SrMgB2O5 (P21, #4) by r²SCAN => unit-cell volume 193.7 Å³, number of atoms in the cell 18
W3O8 (Pbam) by r²SCAN => unit-cell volume (44 atoms) 551.3 Å³, volume per atom 12.53 Å³
Na2AcAuO2 (P-3m1) by r²SCAN => unit-cell volume 120.5 Å³, number of atoms in the cell 6
Zr3MoVRuSi3 (Pm, #6) by PET-OMat-S (machine-learned potential) => unit-cell volume 147.9 Å³, number of atoms in the cell 9
TlCuSb2Te4 (Cmc21, #36) by r2SCAN+rVV10 => unit-cell volume 998.4 Å³, number of atoms in the cell 32, volume per atom 31.20 Å³
Au3AgBi2 (I4/mmm, #139) by HSE12s => unit-cell volume 290.7 Å³, number of formula units Z 2
NaBaZrSbO6 (R3, #146) by r²SCAN => unit-cell volume (hexagonal axes, 30 atoms) 404.4 Å³
CdMgSe2 (P3m1, #156) by r²SCAN => unit-cell volume 440.9 Å³, number of formula units Z 4
Mg2SnGe2O8 (C2/m) by GGA-PBEsol => unit-cell volume (26 atoms) 286.3 Å³
MgAl2 (Fd-3m) by GGA-PBEsol => unit-cell volume 444.1 Å³, number of formula units Z 8
Rh7Ag (Fm-3m, #225) by LDA+SOC => unit-cell volume (Z = 4) 433.5 Å³, volume per atom 13.55 Å³
NbP4 (C2/c, #15) by r²SCAN => unit-cell volume (Z = 4) 347.1 Å³